Zr3PdGa3 [C2/m] was studied in r2SCAN meta-GGA, where its mean Bader charge (Zr) equals 1.42 e, its mean Bader charge (Pd) equals -1.19 e and its mean Bader charge (Ga) equals -1.03 e.
Y2RhGe2 [P4/mbm] was studied in r2SCAN meta-GGA, where its mean Bader charge (Y) equals 1.58 e, its mean Bader charge (Rh) equals -1.04 e and its mean Bader charge (Ge) equals -1.05 e.
Within r2SCAN meta-GGA, ScAu4In [C2/m] is found to have a mean Bader charge (Sc) of 1.71 e, a mean Bader charge (Au) of -0.63 e and a mean Bader charge (In) of 0.83 e.
Within r2SCAN+rVV10, Ba(SCN)Cl·H2O [Pnma] is found to have a mean Bader charge (Cl) of -0.81 e.
Within r2SCAN+rVV10, LaIrSb2 [Cmmm] is found to have a mean Bader charge (La) of 1.55 e, a mean Bader charge (Ir) of -1.13 e and a mean Bader charge (Sb) of -0.21 e.
Sr2CuAs2 [C2/m] was studied in r2SCAN+rVV10, where its mean Bader charge (Sr) equals 1.39 e, its mean Bader charge (Cu) equals -0.14 e and its mean Bader charge (As) equals -1.32 e.
Within r2SCAN+U+rVV10, Cs2CuCdBr6 [I4/mmm] is found to have a mean Bader charge (Cs) of 0.86 e, a mean Bader charge (Cu) of 0.82 e, a mean Bader charge (Cd) of 1.06 e and a mean Bader charge (Br) of -0.60 e.
C8H5NiS5 [P21] was studied in r2SCAN+rVV10, where its mean Bader charge (Ni) equals 0.68 e, its mean Bader charge (C) equals -0.25 e, its mean Bader charge (H) equals 0.11 e and its mean Bader charge (S) equals 0.16 e.
Pt2InGa [Pmmn] was studied in r2SCAN meta-GGA, where its mean Bader charge (Pt) equals -0.85 e, its mean Bader charge (In) equals 0.89 e and its mean Bader charge (Ga) equals 0.81 e.
GdPdP [P63/mmc] was studied in r2SCAN meta-GGA, where its mean Bader charge (Gd) equals 1.71 e, its mean Bader charge (Pd) equals -0.67 e and its mean Bader charge (P) equals -1.04 e.
Within r2SCAN meta-GGA, Li2GaBS4 [I-4] is found to have a mean Bader charge (Li) of 0.89 e, a mean Bader charge (Ga) of 1.30 e, a mean Bader charge (B) of 1.65 e and a mean Bader charge (S) of -1.18 e.
Within r2SCAN meta-GGA, Ba2MnPd3As4 [P-4m2] is found to have a mean Bader charge (Ba) of 1.30 e, a mean Bader charge (Mn) of 0.82 e, a mean Bader charge (Pd) of -0.38 e and a mean Bader charge (As) of -0.57 e.
FePt3 [I4/mmm] was studied in r2SCAN meta-GGA, where its mean Bader charge (Fe) equals 1.00 e and its mean Bader charge (Pt) equals -0.33 e.
LaZn3As3 [P63/mmc] was studied in r2SCAN meta-GGA, where its mean Bader charge (La) equals 1.64 e, its mean Bader charge (Zn) equals 0.58 e and its mean Bader charge (As) equals -1.13 e.
Au5Bi [Cmmm] was studied in r2SCAN meta-GGA, where its mean Bader charge (Au) equals -0.16 e and its mean Bader charge (Bi) equals 0.78 e.
Ba8RhPt2 [C2/m] was studied in r2SCAN+rVV10, where its mean Bader charge (Ba) equals 0.68 e, its mean Bader charge (Rh) equals -1.80 e and its mean Bader charge (Pt) equals -1.81 e.
SOF2 [P21/c] was studied in r2SCAN+rVV10, where its mean Bader charge (S) equals 2.69 e, its mean Bader charge (O) equals -1.32 e and its mean Bader charge (F) equals -0.69 e.
Y2Pt3Zn [Fmmm] was studied in r2SCAN meta-GGA, where its mean Bader charge (Y) equals 1.84 e, its mean Bader charge (Pt) equals -1.26 e and its mean Bader charge (Zn) equals 0.08 e.
CaLa8Ru4 [C2/m] was studied in r2SCAN meta-GGA, where its mean Bader charge (Ca) equals 0.25 e, its mean Bader charge (La) equals 0.87 e and its mean Bader charge (Ru) equals -1.80 e.
cubic RuO4 was studied in r2SCAN+rVV10, where its mean Bader charge (Ru) equals 2.45 e and its mean Bader charge (O) equals -0.61 e.
LiSr3IrO6 [C2/c] was studied in r2SCAN meta-GGA, where its mean Bader charge (Li) equals 0.91 e, its mean Bader charge (Sr) equals 1.59 e, its mean Bader charge (Ir) equals 1.93 e and its mean Bader charge (O) equals -1.27 e.
Rb2TaPd3S6 [Fmmm] was studied in r2SCAN meta-GGA, where its mean Bader charge (Rb) equals 0.85 e, its mean Bader charge (Pd) equals 0.26 e, its mean Bader charge (Ta) equals 2.10 e and its mean Bader charge (S) equals -0.76 e.
PuCl6 [R-3] was studied in r2SCAN+rVV10, where its mean Bader charge (Pu) equals 2.24 e and its mean Bader charge (Cl) equals -0.37 e.
MnRh5Pt2 [I4/mmm] was studied in r2SCAN meta-GGA, where its mean Bader charge (Mn) equals 0.92 e, its mean Bader charge (Rh) equals -0.10 e and its mean Bader charge (Pt) equals -0.21 e.
Within r2SCAN meta-GGA, Y2Pd4Zn3 [Cmce] is found to have a mean Bader charge (Y) of 1.74 e, a mean Bader charge (Pd) of -0.95 e and a mean Bader charge (Zn) of 0.10 e.
TaNbIr6 [P4/mmm] was studied in r2SCAN meta-GGA, where its mean Bader charge (Ta) equals 1.79 e, its mean Bader charge (Nb) equals 1.68 e and its mean Bader charge (Ir) equals -0.58 e.
Within r2SCAN+rVV10, RaSrAs6 [Cm] is found to have a mean Bader charge (Ra) of 1.36 e, a mean Bader charge (Sr) of 1.46 e and a mean Bader charge (As) of -0.47 e.
Within r2SCAN+rVV10, Ba10N5Cl4F [R-3m] is found to have a mean Bader charge (Ba) of 1.36 e, a mean Bader charge (N) of -1.86 e, a mean Bader charge (Cl) of -0.85 e and a mean Bader charge (F) of -0.90 e.
Within r2SCAN meta-GGA, Ca3RhAl3Si2 [P-62m] is found to have a mean Bader charge (Ca) of 1.32 e, a mean Bader charge (Rh) of -2.80 e, a mean Bader charge (Al) of 1.04 e and a mean Bader charge (Si) of -2.15 e.
Within r2SCAN+U+rVV10, Tl2MnCl6 [Fm-3m] is found to have a mean Bader charge (Tl) of 0.80 e, a mean Bader charge (Mn) of 1.66 e and a mean Bader charge (Cl) of -0.54 e.
Ba3MgGa3 [P63/mmc] was studied in r2SCAN meta-GGA, where its mean Bader charge (Ba) equals 1.08 e, its mean Bader charge (Mg) equals 0.18 e and its mean Bader charge (Ga) equals -1.14 e.
FrSr2AtO6 [R3] was studied in r2SCAN meta-GGA, where its mean Bader charge (Fr) equals 0.87 e, its mean Bader charge (Sr) equals 1.64 e, its mean Bader charge (At) equals 3.26 e and its mean Bader charge (O) equals -1.24 e.